DFT results

At the r²SCAN+rVV10 with HSE06 band edges level, 1T-ZrS₂ shows an n-type doping limit below the CBM of -0.90 eV.
According to r²SCAN with HSE06 band edges, RbZnBe₃F₉ (P6̄c2, No. 188) (remark: only lower bounds) has an n-type doping limit below the CBM of 2.01 eV.
At the r²SCAN+rVV10 with HSE06 band edges level, AsP (C2/m, No. 12) shows an n-type doping limit below the CBM of -0.69 eV.